Calculated properties

Compound	Symmetry	System	Functional	Result
Fe2SrAs2	I4/mmm	-	PBEsol	average DOS within approximately ±0.4 eV of the Fermi level 0.756 states/eV per atom
L10 MnGa	P4/mmm	Mo substituting for Mn, under +1.5% of biaxial strain in the (001) plane, 25% Mo	r2SCAN	average DOS within approximately ±0.4 eV of the Fermi level 0.438 states/eV per atom; spin polarization ratio near the Fermi energy -29.89 %; net magnetic moment of the simulation cell (spin only) 10.07 Bohr magnetons; highest spin moment of any atom 3.461 Bohr magnetons
AlB2-type TaB2	-	niobium incorporated on the tantalum sublattice, 12.5% Nb substitution	SCAN	average DOS within approximately ±0.4 eV of the Fermi level 0.301 states/eV per atom
NbWS2Se2	P-6m2	neutral S-on-Se antisite, 24-atom cell	GFN1-xTB (tight binding)	average DOS within approximately ±0.4 eV of the Fermi level 0.554 states/eV per atom